Within r²SCAN+U, KFe(CO3)(PO4) (P21) is found to have a volume of the conventional unit cell (22 atoms) of 339.7 Å³ and a volume per atom of 15.44 Å³.